Calculated properties

formula; symmetry; functional; result
Ca2MgPt2In3; Cm; r2SCAN; "ε″ (interband, 0.5 eV) 67; ε″ (interband, 0.75 eV) 34; ε″ (interband, 1 eV) 30; ε″ (interband, 1.25 eV) 23; ε″ (interband, 1.5 eV) 19; ε″ (interband, 2 eV) 12"
Mn2FeCo; F-43m; r2SCAN; "ε″ (interband, 0.5 eV) 37; ε″ (interband, 0.75 eV) 38; ε″ (interband, 1 eV) 17; ε″ (interband, 1.25 eV) 13; ε″ (interband, 1.5 eV) 13; ε″ (interband, 2 eV) 23"
Ca2SnAs2; P4/mbm; r2SCAN+rVV10; "ε″ (interband, 0.5 eV) 50; ε″ (interband, 0.75 eV) 46; ε″ (interband, 1 eV) 21; ε″ (interband, 1.25 eV) 16; ε″ (interband, 1.5 eV) 12; ε″ (interband, 2 eV) 16"
MgNbFe4; F-43m; r2SCAN; "ε″ (interband, 0.5 eV) 62; ε″ (interband, 0.75 eV) 74; ε″ (interband, 1 eV) 45; ε″ (interband, 1.25 eV) 36; ε″ (interband, 1.5 eV) 38; ε″ (interband, 2 eV) 26"
La6AgSn; I4/mmm; r2SCAN; "ε″ (interband, 3 eV) 9.4; ε″ (interband, 5 eV) 3.8"
CaAl2Sn2; P-3m1; r2SCAN; "ε″ (interband, 0.5 eV) 5.4; ε″ (interband, 0.75 eV) 2.1; ε″ (interband, 1 eV) 1.6; ε″ (interband, 1.25 eV) 3.3; ε″ (interband, 1.5 eV) 5.3; ε″ (interband, 2 eV) 20"
PtCu2Au; Fm-3m; r2SCAN; "ε″ (interband, 0.5 eV) 67; ε″ (interband, 0.75 eV) 33; ε″ (interband, 1 eV) 20; ε″ (interband, 1.25 eV) 21; ε″ (interband, 1.5 eV) 19; ε″ (interband, 2 eV) 14"
Hf4Zr3; P6_3/m; r2SCAN; "ε″ (interband, 0.5 eV) 22; ε″ (interband, 0.75 eV) 45; ε″ (interband, 1 eV) 43; ε″ (interband, 1.25 eV) 32; ε″ (interband, 1.5 eV) 31; ε″ (interband, 2 eV) 28"
Pd3CuAl2; P4/mmm; r2SCAN; "ε″ (interband, 0.5 eV) 34; ε″ (interband, 0.75 eV) 31; ε″ (interband, 1 eV) 15; ε″ (interband, 1.25 eV) 15; ε″ (interband, 1.5 eV) 15; ε″ (interband, 2 eV) 9.3"
Ta2Nb3W2; C2/m; r2SCAN; "ε″ (interband, 3 eV) 20; ε″ (interband, 5 eV) 22"
Zr2CuAuGa2; P3m1; r2SCAN; "ε″ (interband, 0.5 eV) 2.1; ε″ (interband, 0.75 eV) 32; ε″ (interband, 1 eV) 31; ε″ (interband, 1.25 eV) 19; ε″ (interband, 1.5 eV) 24; ε″ (interband, 2 eV) 24"
Y2MgNi2; Immm; r2SCAN; "ε″ (interband, 3 eV) 13; ε″ (interband, 5 eV) 4.2"
CaMg2Ga; Cmcm; r2SCAN; "ε″ (interband, 3 eV) 6.9; ε″ (interband, 5 eV) 3.2"
CuZnTe2; R3m; r2SCAN+rVV10; "ε″ (interband, 3 eV) 2.2; ε″ (interband, 5 eV) 13"
MgCoRh2; P4/mmm; r2SCAN; "ε″ (interband, 3 eV) 12; ε″ (interband, 5 eV) 4.9"
CaPtBr5; C2/c; r2SCAN+rVV10; "ε″ (interband, 0.5 eV) 0.15; ε″ (interband, 0.75 eV) 0.03; ε″ (interband, 1 eV) 0.11; ε″ (interband, 1.25 eV) 0.39; ε″ (interband, 1.5 eV) 0.57; ε″ (interband, 2 eV) 0.96"
La2Fe2I; P6_3/mmc; r2SCAN+rVV10; "ε″ (interband, 0.5 eV) 13; ε″ (interband, 0.75 eV) 15; ε″ (interband, 1 eV) 16; ε″ (interband, 1.25 eV) 17; ε″ (interband, 1.5 eV) 15; ε″ (interband, 2 eV) 18"
CaRuRhC2; I-4m2; r2SCAN; "ε″ (interband, 3 eV) 11; ε″ (interband, 5 eV) 8.6"
Hf4C3N; R-3m; r2SCAN; "ε″ (interband, 0.5 eV) 24; ε″ (interband, 0.75 eV) 22; ε″ (interband, 1 eV) 10; ε″ (interband, 1.25 eV) 6.8; ε″ (interband, 1.5 eV) 7.8; ε″ (interband, 2 eV) 5.8"
V4Re; R-3m; r2SCAN; "ε″ (interband, 3 eV) 23; ε″ (interband, 5 eV) 13"
Ba2AgIn4Ga3; P-4m2; r2SCAN; "ε″ (interband, 0.5 eV) 66; ε″ (interband, 0.75 eV) 31; ε″ (interband, 1 eV) 26; ε″ (interband, 1.25 eV) 22; ε″ (interband, 1.5 eV) 25; ε″ (interband, 2 eV) 23"
CoPdAs4; P2/m; r2SCAN; "ε″ (interband, 0.5 eV) 20; ε″ (interband, 0.75 eV) 14; ε″ (interband, 1 eV) 16; ε″ (interband, 1.25 eV) 22; ε″ (interband, 1.5 eV) 24; ε″ (interband, 2 eV) 25"
Zr2AgZn; P4/mmm; r2SCAN; "ε″ (interband, 3 eV) 10; ε″ (interband, 5 eV) 7.2"
Mg4AgIn7; C2/m; r2SCAN; "ε″ (interband, 3 eV) 5.1; ε″ (interband, 5 eV) 1.1"
CaRh2GaSn; P4/nmm; r2SCAN; "ε″ (interband, 3 eV) 7.4; ε″ (interband, 5 eV) 5.1"
AgAu14Al; P4/mmm; r2SCAN; "ε″ (interband, 0.5 eV) 87; ε″ (interband, 0.75 eV) 33; ε″ (interband, 1 eV) 14; ε″ (interband, 1.25 eV) 8.8; ε″ (interband, 1.5 eV) 5.7; ε″ (interband, 2 eV) 2.9"
Tm2Os3Ga10; P4/mbm; r2SCAN; "ε″ (interband, 3 eV) 19; ε″ (interband, 5 eV) 14"
Mg4AuBi; Pmc2_1; r2SCAN; "ε″ (interband, 3 eV) 15; ε″ (interband, 5 eV) 4.2"
Sr3In2Al2; Immm; r2SCAN; "ε″ (interband, 0.5 eV) 20; ε″ (interband, 0.75 eV) 23; ε″ (interband, 1 eV) 18; ε″ (interband, 1.25 eV) 19; ε″ (interband, 1.5 eV) 21; ε″ (interband, 2 eV) 13"
Zr2Ru5InSi2; P4/mbm; r2SCAN; "ε″ (interband, 0.5 eV) 25; ε″ (interband, 0.75 eV) 12; ε″ (interband, 1 eV) 10; ε″ (interband, 1.25 eV) 15; ε″ (interband, 1.5 eV) 22; ε″ (interband, 2 eV) 23"
Ni4Rh4Cu; I4/mmm; r2SCAN; "ε″ (interband, 3 eV) 15; ε″ (interband, 5 eV) 5.5"
Ba2AgSi3; Fmmm; r2SCAN; "ε″ (interband, 3 eV) 13; ε″ (interband, 5 eV) 7.2"